## tetragonal ordered Hg0.5Zn0.5Te [P-4m2], Al-on-Zn substitution (AlZn), optimal growth conditions for forming the defect
r²SCAN+rVV10 with HSE06 band edges results
formation energy with Fermi level in mid gap: 0.12 eV

## orthorhombic Cs2 S4 W1 [Pnma], temp. 300 K
r²SCAN+rVV10 results
lattice thermal conductivity: 0.45 W/(m K)
isotopically pure lattice thermal conductivity: 0.45 W/(m K)
lattice thermal conductivity in 100 nm grains: 0.39 W/(m K)
lattice thermal diffusivity: 0.39 mm²/s
isochoric heat capacity: 1.15 MJ/(m³ K)
heat capacity weighted anharmonic linewidth percent of frequency: 5.4

## orthorhombic SnS [Pnma], holes
HSE06 + spin-orbit coupling results
Seebeck coefficient at 900 K (doping 1e+18 per cm³): 301 μV/K
Seebeck coefficient at 900 K (doping 1e+19 per cm³): 363 μV/K
Seebeck coefficient at 900 K (doping 1e+20 per cm³): 187 μV/K
Seebeck coefficient at 900 K (doping 1e+21 per cm³): 60 μV/K

## Cu3Al (001) (Pmmn)/CaMoO4 (101) (I4_1/a) junction
r²SCAN+rVV10 results
remark: this method failed a lab check: work of separation
work of separation: 0.82 J/m²

## tetragonal Ga3 In4 Sr2 Zn1 [P-4m2]
r²SCAN results
permittivity at 633 nm (ε1): -0.88
permittivity at 633 nm (ε2): 28

## tetragonal Cr1 La1 O4 Sr1 [I4mm]
r²SCAN+U results
mean phonon frequency (Sr): 148 cm-1
mean phonon frequency (La): 134 cm-1
mean phonon frequency (Cr): 334 cm-1
mean phonon frequency (O): 384 cm-1

## Ag (100) (Fm-3m)/ZnTe (100) (F-43m) junction
r²SCAN+rVV10 results
shortest distance across: 2.60 Å
interface dipole: -0.0771 eV

## monoclinic Hf1 Na2 S3 [C2/m]
r²SCAN results
energy of formation: -1.72 eV/atom

## rhombohedral Cl6 In2 La1 Na1 [R3]
r²SCAN+rVV10 results
electron mass (in the ab plane): 12 m_e
electron mass (along c): 5.5 m_e

## monoclinic F1 Fe1 O3 Se1 [P2_1/c]
r²SCAN+U and HSE06 results
electronic permittivity: 3.76
ionic permittivity: 6.73
refractive index: 1.94
birefringence: 0.204
reflectance below the gap: 0.102
electronic polarisability: 8.87 Å³ per formula unit

## aragonite-type EuCO3
r²SCAN results
electrons per atom (filled shells, Eu 5d): 0.7
band centre from the valence band top (filled shells, Eu 5d): -7.50 eV
electrons per atom (filled shells, Eu 4f): 7.0
band centre from the valence band top (filled shells, Eu 4f): -0.15 eV
electrons per atom (filled shells, C 2p): 1.4
band centre from the valence band top (filled shells, C 2p): -10.35 eV

## rhombohedral Se1 Si2 Zn1 [R3m], (01-18) slab
r²SCAN results
remark: may be polar
surface energy: 0.92 J/m2